First-principles data

Within r2SCAN, praseodymium dititanate (Pr₂Ti₂O₇) (Fd3̄m, #227) (remark: 4f moments left out) is found to have a magnetic moment of 0.00 μB per formula unit.

Within PBEsol, CoCr₃ (Pm3̄n, #223) is found to have a net magnetic moment per formula unit of 1.33 μB.

P₄Sr₃ (Fdd2, #43) was studied in HSE06, where its magnetic moment equals 0.00 μB/formula unit.

Cu₂Li₂O₆Te (C2/m, #12) was studied in PBEsol+U, where its total magnetic moment equals 0.00 μB/formula unit.

Within r2SCAN, Be₄MnZr (F4̄3m, #216) is found to have a magnetic moment per formula unit of 1.00 μB.

GaMnZn (P4/nmm, #129) was studied in PBEsol (remark: other calculations of this phase find no net moment), where its net moment equals 2.32 μB/formula unit.

Within r2SCAN+U, Ca₂FeNb₃Nd₂O₁₄ (P2/c, #13) (remark: 4f moments left out) is found to have a net moment per formula unit of 0.00 μB.

Mn₃O₁₂Y₄Zn (P1̄, #2) was studied in PBE+U (remark: another spin order may be lower), where its magnetic moment per formula unit equals 11.0 μB.

Within r2SCAN, EuFe₂P₂ (I4/mmm, #139) (remark: doubtful: it relaxed to a cell whose proportions differ from the given one's by over 8%; other calculations of this phase find no net moment) is found to have a total spin moment of 12.18 μB per formula unit.

Within r2SCAN, Hf₄N₃Pb₂ (P3̄m1, #164) is found to have a magnetic moment per formula unit of 0.00 μB.

Within r2SCAN+rVV10, AgCuF₆Rb (C2/c, #15) is found to have a magnetic moment per formula unit of 0.00 μB.

FeCoGe2 (P21) was studied in r2SCAN, where its net magnetic moment equals 0.00 μB per formula unit.

CaMn₃O₁₂V₄ (Im3̄, #204) was studied in r2SCAN, where its net moment equals 19.0 μB per formula unit.

Within r2SCAN+U, TlMnSbO6 (P312) is found to have a net magnetic moment per formula unit of 0.00 μB.

Ta6Ni7Sn7 (R3) was studied in r2SCAN, where its magnetic moment equals 0.00 μB per formula unit.

Within PBEsol, Ag₃Cu₂IrNi₆ (Immm, #71) (remark: another spin order may be lower) is found to have a total spin moment of 2.14 μB per formula unit.

Within r2SCAN, NaCu3O2 (Ibam) is found to have a net moment per formula unit of 0.00 μB.

Within PBE, NdSiTe₃ (R3̄, #148) (remark: 4f moments left out) is found to have a net magnetic moment of 0.00 μB per formula unit.

Be₆LiP₆Sc₂ (P3̄1m, #162) was studied in r2SCAN, where its magnetic moment equals 0.00 μB/formula unit.

Co₂Mo₂Si₂Zr₃ (R3̄m, #166) was studied in r2SCAN (remark: the magnetic order is undecided), where its total magnetic moment equals 0.00 μB per formula unit.

CuF₅Li₂ (C2/c, #15) was studied in r2SCAN, where its net moment equals 0.00 μB/formula unit.

ReTe₄W (P3̄m1, #164) was studied in r2SCAN+SOC (remark: another spin order may be lower), where its net magnetic moment equals 0.96 μB/formula unit.

Cs₂La₂S₃ (R3̄m, #166) was studied in rev-vdW-DF2, where its total magnetic moment equals 0.00 μB per formula unit.

Within r2SCAN, ScHS (P-6m2) is found to have a total magnetic moment per formula unit of 0.00 μB.

AlCuGeSe₄ (I4̄, #82) was studied in r2SCANh, where its magnetic moment equals 0.00 μB/formula unit.

Within r2SCAN+rVV10, Ba7Zn2In4Sn6Br2 (R-3m) is found to have a magnetic moment of 0.00 μB per formula unit.

Bi₂F₈Fe (C2/m, #12) was studied in r2SCAN+U, where its total magnetic moment equals 0.00 μB/formula unit.

Within r2SCAN+U, FeGa₂O₆Sc (R3, #146) (remark: the magnetic order is undecided) is found to have a total spin moment per formula unit of 0.00 μB.

Within HSE06, GdPb₃ (R3̄m, #166) (remark: another spin order may be lower) is found to have a total spin moment per formula unit of 7.26 μB.

Ca3Co2Cu2P4 (P-3m1) was studied in r2SCAN, where its net magnetic moment equals 0.00 μB per formula unit.

CoCr₃Fe₂O₈ (Cm, #8) was studied in r2SCAN, where its total spin moment equals 0.39 μB per formula unit.

Within r2SCAN, PbCu3TeO7 (Pnma) is found to have a total magnetic moment per formula unit of 0.00 μB.